Computed values

tetragonal MgZnS2 (I-42d, no. 122) | HSE06 | net magnetic moment per f.u.: 0.00 μ_B
orthorhombic Na2Mg2Al(PO4)3 (Ibca, no. 73) | r²SCAN | net magnetic moment per f.u.: 0.00 μ_B
Al47PbSi16 (I4/mmm) | GGA-PBEsol | net magnetic moment per f.u.: 0.00 μ_B
tetragonal CoAu5 (P4/mmm, no. 123) | GGA-PBEsol (remark: other calculations of this phase find no net moment) | net magnetic moment per f.u.: 1.81 μ_B
orthorhombic Sn3VMo3SbO16 (Cmm2, no. 35) | r²SCAN (remark: the magnetic order is undecided) | net magnetic moment per f.u.: 3.31 μ_B
rhombohedral Ba3Tb4O9 (R32, no. 155) | r²SCAN (remark: 4f moments left out) | net magnetic moment per f.u.: 0.00 μ_B
Ru2Ir2Si3P (P21/c) | r²SCAN | net magnetic moment per f.u.: 0.00 μ_B
monoclinic FeCoNi3 (Cm, no. 8) | optB86b-vdW | net magnetic moment per f.u.: 6.12 μ_B
marcasite-type osmium ditelluride | r²SCAN | net magnetic moment per f.u.: 0.00 μ_B
antifluorite diberyllium boride | GGA-PBE | net magnetic moment per f.u.: 0.00 μ_B
BaAl2Se4 (P4/nbm) | r2SCAN+rVV10 | net magnetic moment per f.u.: 0.00 μ_B
tetragonal Sc3CoNi2Sb3 (I-4m2, no. 119) | GGA-PBE | net magnetic moment per f.u.: 0.00 μ_B
tetragonal ZnIn2SnN4 (I-4, no. 82) | r2SCAN+rVV10 | net magnetic moment per f.u.: 0.00 μ_B
cubic RaSrCrSbO6 (F-43m, no. 216) | r²SCAN | net magnetic moment per f.u.: 0.00 μ_B
spinel cobalt orthotitanate (Fd-3m, no. 227) | HSE06 | net magnetic moment per f.u.: 6.00 μ_B
Ba6Ni7F26 (Immm) | r2SCAN+U | net magnetic moment per f.u.: 2.00 μ_B
β-LiAsSe2 | GGA-PBE | net magnetic moment per f.u.: 0.00 μ_B
TiSn2 (P6222) | HSE06 | net magnetic moment per f.u.: 0.00 μ_B
rhombohedral Zr3TaN4 (R-3m, no. 166) | r²SCAN | net magnetic moment per f.u.: 0.00 μ_B
InGaCuO4 (R3m) | r²SCAN | net magnetic moment per f.u.: 1.01 μ_B
orthorhombic TiTa3O8 (Immm, no. 71) | r²SCAN | net magnetic moment per f.u.: 0.65 μ_B
Sn2P2O7 (I41md) | r²SCAN | net magnetic moment per f.u.: 0.00 μ_B
cubic BaVO3 | r²SCAN | net magnetic moment per f.u.: 1.0 μ_B
tetragonal Al2SiTe (I-42d, no. 122) | HSE06+D3 | net magnetic moment per f.u.: 0.00 μ_B